* C<sub>7</sub>H<sub>6</sub>NNaO<sub>3</sub>S<sub>2</sub> (P2<sub>1</sub>2<sub>1</sub>2<sub>1</sub>): r2SCAN+rVV10 NN Na–O separation 2.32 Å
* Cr<sub>2</sub>Rh<sub>9</sub>Cu (P4/mmm): r2SCAN meta-GGA NN Cr–Rh separation 2.63 Å, shortest Rh–Rh distance 2.66 Å, NN Rh–Cu separation 2.67 Å